Task: estimate the DFT-r2SCAN result for Zr2PtCu (Amm2).
Answer: field gradient Vzz (Cu) 3.74 ×10²¹ V/m², field gradient's asymmetry (Cu) 0.33, quadrupole coupling size (Cu) 19.9 MHz and highest NQR line (Cu) 10.1 MHz

Q: What does DFT-r2SCAN give for Sc3Fe2Ge3 (Cmcm)?
A: The field gradient Vzz (Fe) is 2.97 ×10²¹ V/m² and the field gradient's asymmetry (Fe) is 0.29.

Q: What does DFT-r2SCAN give for RbNaMgP2O7 (Pna21)?
A: The field gradient Vzz (Rb) is 6.12 ×10²¹ V/m², the field gradient's asymmetry (Rb) is 0.11, the quadrupole coupling size (Rb) is 19.8 MHz, the highest NQR line (Rb) is 9.90 MHz, the field gradient Vzz (Na) is 0.74 ×10²¹ V/m² and the field gradient's asymmetry (Na) is 0.54.

Task: estimate the r²SCAN+rVV10 result for SrIn2I4 (C2/m).
Answer: field gradient Vzz (Sr) -2.35 ×10²¹ V/m², field gradient's asymmetry (Sr) 0.44, quadrupole coupling size (Sr) 17.3 MHz, highest NQR line (Sr) 2.84 MHz, field gradient Vzz (In) 1.24 ×10²¹ V/m² and field gradient's asymmetry (In) 0.98